| formula | space group | functional | volume of the conventional unit cell [Å³] | number of formula units Z |
|---|---|---|---|---|
| SnGe$_3$Se$_4$ | Cm, monoclinic | SevenNet-l3i5 (machine-learned potential) | 402.3 | 2 |
| TaTe$_3$ | Cmcm, orthorhombic | optB86b-vdW | 424.2 | 4 |